Calculated properties

## Ba3SrGe2O6 (P-3m1)
PET-OMat-S (machine-learned potential) results
volume of the conventional unit cell (12 atoms): 231.9 Å³
volume per atom: 19.33 Å³

## Ca5Mn4O10 (P-1)
r2SCAN+U results
volume of the conventional unit cell (19 atoms): 246.6 Å³

## ZnMnGa4Se8 (C2)
r2SCAN+rVV10 results
volume of the conventional unit cell: 676.2 Å³
number of formula units Z: 2

## orthorhombic HfZrTi2Se8 (Cmm2)
GGA-PBE results
volume of the conventional unit cell (24 atoms): 598.7 Å³

## Hg2SSe (Pmn21)
PET-OMat-S (machine-learned potential) results
volume of the conventional unit cell (8 atoms): 231.0 Å³
volume per atom: 28.87 Å³

## Ti2CrIr (P4/mmm)
r2SCAN meta-GGA results
volume of the conventional unit cell (Z = 1): 57.60 Å³
volume per atom: 14.40 Å³

## monoclinic RbCdIrBr4Cl2 (C2)
BEEF-vdW results
volume of the conventional unit cell (18 atoms): 617.9 Å³

## monoclinic C2F6S (P2_1/m)
r2SCAN+rVV10 results
volume of the conventional unit cell: 233.9 Å³
number of formula units Z: 2

## orthorhombic MgZr2O5 (Cmcm)
HSE06 hybrid DFT results
volume of the conventional unit cell (32 atoms): 428.8 Å³
volume per atom: 13.40 Å³

## Tl4SSe (C2/m)
DFT-LDA results
volume of the conventional unit cell: 343.1 Å³
number of atoms in the cell: 12

## NiCu12Au3 (P4/mmm)
r2SCAN meta-GGA results
volume of the conventional unit cell (16 atoms): 200.6 Å³

## orthorhombic InGaAlAs3 (Imm2)
PET-OMat-S (machine-learned potential) results
volume of the conventional unit cell: 306.5 Å³
number of formula units Z: 2
volume per atom: 25.54 Å³

## orthorhombic Sc2InYN4 (Cmmm)
rev-vdW-DF2 results
volume of the conventional unit cell: 201.0 Å³
number of formula units Z: 2
volume per atom: 12.56 Å³

## monoclinic ordered Ta0.6Nb0.4N (Cm)
MACE-MPA-0 (machine-learned potential) results
volume of the conventional unit cell (20 atoms): 218.1 Å³

## monoclinic Al2VO4 (C2)
HSE06 hybrid DFT results
volume of the conventional unit cell: 1067 Å³
number of atoms in the cell: 112
volume per atom: 9.530 Å³

## SrCO3 (R3m)
r2SCAN meta-GGA results
volume of the conventional unit cell (hexagonal axes, 15 atoms): 192.0 Å³